First-principles data

- LaMnF₆ in Pnma: r2SCAN+U maximum local magnetic moment 3.26 Bohr magnetons, saturation magnetic polarisation Js 0.00 T, ferromagnetic stabilization energy relative to the lowest competing magnetic order -25 meV per magnetic atom
- ZnNiP4O12 in C2/c: r2SCAN+U maximum local magnetic moment 1.74 Bohr magnetons, saturation magnetic polarisation Js 0.00 T, ferromagnetic stabilization energy relative to the lowest competing magnetic order -2 meV per magnetic atom
- VOF in P41212: r2SCAN+U maximum local magnetic moment 1.53 Bohr magnetons, saturation magnetic polarisation Js 0.71 T, ferromagnetic stabilization energy relative to the lowest competing magnetic order 27 meV per magnetic atom
- Co₂TiS₄ in P3̄m1: r2SCAN maximum local magnetic moment 1.83 Bohr magnetons, saturation magnetic polarisation Js 0.00 T, abs(P(EF)) 0.00 %, ferromagnetic stabilization energy relative to the lowest competing magnetic order -132 meV per magnetic atom